Computed values

DFT (r2SCAN) predicts that Tl3AsO4 (space group P63) (remark: signs depend on the cell's orientation) has a Pockels coefficient (r33) of 8.50 pm/V, a Pockels coefficient (r51) of -1.52 pm/V, a Pockels coefficient (r41) of -0.30 pm/V and a Pockels coefficient (r13) of -0.23 pm/V.
r2SCAN and r2SCAN+rVV10 gives Ca2MgSb2 (space group Cmc21) (remark: signs depend on the cell's orientation) a Pockels coefficient (r23) of 2.40 pm/V, a Pockels coefficient (r33) of 1.85 pm/V, a Pockels coefficient (r51) of -1.02 pm/V, a Pockels coefficient (r42) of 1.01 pm/V and a Pockels coefficient (r13) of 0.76 pm/V.
DFT (r2SCAN) gives the copper zirconium sulfide Cu4ZrS4 (space group I-42m) (remark: signs depend on the cell's orientation) a Pockels coefficient (r41) of 3.56 pm/V and a Pockels coefficient (r63) of 3.35 pm/V.
r2SCAN and r2SCAN+rVV10 predicts that C7H3N2NaO6 (space group P3121) (remark: signs depend on the cell's orientation) has a Pockels coefficient (r11) of -1.18 pm/V and a Pockels coefficient (r41) of -0.28 pm/V.
DFT (r2SCAN) predicts that CaInGaF6 (space group P312) (remark: signs depend on the cell's orientation) has a Pockels coefficient (r41) of 1.51 pm/V and a Pockels coefficient (r22) of -1.37 pm/V.
DFT (r2SCAN) gives the cadmium beryllium sulfide CdBeS2 (space group I-42d) (remark: signs depend on the cell's orientation) a Pockels coefficient (r63) of -2.11 pm/V and a Pockels coefficient (r41) of -1.44 pm/V.
r2SCAN and r2SCAN+rVV10 predicts that the magnesium tin antimonide MgSnSb2 (space group I-42d) (remark: signs depend on the cell's orientation) has a Pockels coefficient (r63) of -6.76 pm/V and a Pockels coefficient (r41) of -6.29 pm/V.
DFT (r2SCAN) gives Zn3SeS2 (space group Cc) (remark: signs depend on the cell's orientation) a Pockels coefficient (r33) of 2.31 pm/V, a Pockels coefficient (r11) of -1.62 pm/V, a Pockels coefficient (r62) of 1.61 pm/V, a Pockels coefficient (r21) of 1.61 pm/V, a Pockels coefficient (r42) of -1.16 pm/V and a Pockels coefficient (r51) of -1.15 pm/V.
DFT (r2SCAN) gives the potassium tantalum fluoride K3TaF8 (space group P63mc) (remark: signs depend on the cell's orientation) a Pockels coefficient (r33) of -0.18 pm/V, a Pockels coefficient (r51) of -0.08 pm/V and a Pockels coefficient (r13) of 0.04 pm/V.
DFT (r2SCAN) predicts that TlIO3 (space group R3m) (remark: signs depend on the cell's orientation) has a Pockels coefficient (r33) of 4.61 pm/V, a Pockels coefficient (r51) of -2.88 pm/V, a Pockels coefficient (r22) of -0.65 pm/V and a Pockels coefficient (r13) of 0.65 pm/V.
DFT (r2SCAN) predicts that SrBiO5N (space group Cm) (remark: signs depend on the cell's orientation) has a Pockels coefficient (r53) of 0.37 pm/V, a Pockels coefficient (r51) of -0.36 pm/V, a Pockels coefficient (r31) of 0.24 pm/V and a Pockels coefficient (r11) of -0.04 pm/V.